Simulation summary

Crystal  Space group  Method  Result
Hf2Ru5N7  C2/m  rev-vdW-DF2  volume of the conventional unit cell (Z = 2) 287.5 Å³
Al1 Co7  Fm-3m, #225  r²SCAN  volume of the conventional unit cell (Z = 4) 354.6 Å³
F13 Hf2 Na5  C2/m, #12  r²SCAN  volume of the conventional unit cell (40 atoms) 524.4 Å³; volume per atom 13.11 Å³
F7 K2 V1  Cmme, #67  r2SCAN+rVV10  volume of the conventional unit cell 608.0 Å³; number of formula units Z 4
MgZnS2  Pna21  r2SCANh  volume of the conventional unit cell 337.9 Å³; number of formula units Z 4
C2 Hf1 Lu2  Immm, #71  GGA-PBEsol  volume of the conventional unit cell (10 atoms) 162.6 Å³
Al2 N1 P1  P4/mmm, #123  GGA-PBEsol  volume of the conventional unit cell (4 atoms) 49.68 Å³; volume per atom 12.42 Å³
C6 Si5 Sn1  Cm, #8  GGA-PBE  volume of the conventional unit cell 272.2 Å³; number of atoms in the cell 24; volume per atom 11.34 Å³